Computed values

When Li$_{2}$ScSbO in P4/mmm, no. 123 is calculated with r2SCAN, the worst-axis resistivity scaling figure of merit ρ$_{0}$ × λ is 446 ×10⁻¹⁶ Ω m².
We ran r2SCAN on PdAu5Zn4 in P4/mmm and found that its worst-axis resistivity scaling figure of merit ρ$_{0}$ × λ is 11.3 ×10⁻¹⁶ Ω m².
We ran r2SCAN on BaPt$_{4}$In$_{6}$ in P-6m2, no. 187 and found that its worst-axis resistivity scaling figure of merit ρ$_{0}$ × λ is 27.8 ×10⁻¹⁶ Ω m².
We ran r2SCAN on Mg$_{5}$In$_{12}$Sn$_{2}$ in C2/m, no. 12 and found that its worst-axis resistivity scaling figure of merit ρ$_{0}$ × λ is 16.1 ×10⁻¹⁶ Ω m².